Simulation summary

SrSeO4 (I41/a, #88); r²SCAN; bulk modulus 77 GPa
Ti6Ir5Pt (C2/m, #12); r²SCAN; bare plasma frequency ω_pl 2.88 eV; √⟨v_F²⟩ 2.90 ×10⁵ m/s; ρλ 19.6 ×10⁻¹⁶ Ω m²; minimum plasma energy ħω_p 2.55 eV; ω_p,max 3.25 eV; product of resistivity and electron mean free path along the most favourable axis 16.9 ×10⁻¹⁶ Ω m²
SrRuIn4 (Pmma); r²SCAN; spectral reflectance R(λ) at 450 nm 52 %; spectral reflectance R(λ) at 550 nm 57 %; spectral reflectance R(λ) at 633 nm 55 %; spectral reflectance R(λ) at 650 nm 54 %
L12 VCo3, (111) face, terminated by VCo3 over VCo3; r²SCAN; Δz of surface Co (positive away from the slab center) -0.03 Å; Δz of surface V (positive away from the slab center) -0.02 Å